| compound | symmetry | theory | E_f [eV atom⁻¹] |
|---|---|---|---|
| Li6Br2ICl3 | No. 1 | DFT-PBEsol | -1.70 |
| Li3Tm3ZrS8 | No. 166 | DFT (r2SCAN) | -2.07 |
| W2Mo8AlNi | No. 2 | hybrid DFT (HSE06) | 0.08 |
| ZrCoPtAl | No. 216 | DFT (r2SCAN) | -0.87 |